According to r²SCAN+rVV10 and r²SCAN, SbBO3 (space group Cc) (remark: signs depend on the cell's orientation) has a piezoelectric strain coefficient d31 of 7.0 pC/N, a piezoelectric strain coefficient d32 of 6.3 pC/N, a piezoelectric strain coefficient d33 of -49.3 pC/N and a piezoelectric strain coefficient d35 of 11.2 pC/N. According to r2SCAN, FeNi3Rh2 (space group C2/m) has a zz component of the Fe electric-field-gradient tensor in its principal axis system of 3.81 ×10²¹ V/m², an electric field gradient asymmetry η at the iron nucleus of 0.39, a zz component of the Rh electric-field-gradient tensor in its principal axis system of -1.19 ×10²¹ V/m² and an electric field gradient asymmetry η at the rhodium nucleus of 0.02.